Calculated properties

compound	space group	case	functional	remark	result	experimental value
Ca₅Zn₄	P2₁/c	-	r2SCAN	-	enthalpy of formation -0.20 eV/atom	-
Sc₄IrPd₂Ag	R3̄m	-	r2SCAN	-	Ag 4d electron count per atom (filled states) 9.7; occupied Ag 4d band centre relative to E_F -5.59 eV	-
La(SH)₂Br	P2₁/m	-	r2SCAN	-	incompressibility 31 GPa	-
Ca4AsPO	I4mm	C on P's site	r2SCAN with HSE06 band edges	-	E(1+/0) - E_VBM 0.36 eV; E_CBM - E(1+/0) 1.67 eV; E(0/1−) - E_VBM 0.98 eV; E_CBM - E(0/1−) 1.05 eV	-
Co₂ZnGa₂	P4/mbm	-	r2SCAN	-	principal EFG component V_zz at the Co site 3.52 ×10²¹ V/m²; Co quadrupolar asymmetry parameter η_Q 0.57; unsigned quadrupole coupling constant (QCC) of Co 35.7 MHz; highest NQR transition frequency for Co 7.39 MHz; principal EFG component V_zz at the Zn site 9.34 ×10²¹ V/m²; Zn quadrupolar asymmetry parameter η_Q 0.00	-
antifluorite Be₂C	-	-	PET-MAD (a learned potential that was trained on r2SCAN), at its own relaxed structure and not DFT's	-	enthalpy of formation -0.29 eV/atom	formation enthalpy -116.9 kJ/mol, or -0.4039 eV/atom (298 K)
CdSe₂O₅	C2/c	-	r2SCAN shifted to the HSE06 gap	-	direct absorption onset at α = 1 μm⁻¹ 4.80 eV; theoretical absorption threshold measured from the band-gap energy 0.23 eV; direct absorption onset at α = 10 μm⁻¹ 4.86 eV; direct-transition absorption coefficient α(589 nm) 0.00 per μm; ideal solar conversion efficiency of a 0.5 micron thick PV cell without phonon-assisted absorption 0.0 %	-
SrSbS₂F	P1̄	Cl atom occupying a S lattice site, crystallographic site 2i, (x, y, z) = (0.22, 0.96, 0.19)	r2SCAN+rVV10 with HSE06 band edges	further charges may be stable	E(1+/1−) - E_VBM 1.92 eV	-
alpha-ThSi2-type LaSi2	I41/amd	-	PET-MAD-S 1.6 (machine-learned potential)	-	mean atomic volume 21.5 A^3/atom	-
CdCl2-type NiCl2	R-3m	-	r2SCAN+U+rVV10	-	rms vibrational amplitude of nickel along a single axis at T = 298 K 0.101 Å; rms vibrational amplitude of chlorine along a single axis at T = 298 K 0.105 Å	-
Ga₃O₃(PO₄)	R3m	(112̄0) slab, terminated by GaO over O	r2SCAN	-	surface energy 1.94 J m-2	-
CaZnAsI	R3̄m	-	HSE06+D3	-	cell length a 4.223 Å; unit-cell parameter c 43.16 Å; mass per unit volume 4.592 g/cc; ⟨d_NN⟩ 2.802 Å	-